CdZnSe2 (015) (Pnma) (top layer CdSe, then Se, from the bulk band edges) was studied in HSE06, where its surface ionization energy equals 5.67 eV.
Bi2SeO6 (110) (Ccce) (thickness t = 8.0 Å) was studied in LDA, where its surface ionization energy equals 6.93 eV.